DFT results

* Sc6Te2S (space group C2/m): DFT (r2SCAN) average interband ε₂ between 800 and 2500 nm 28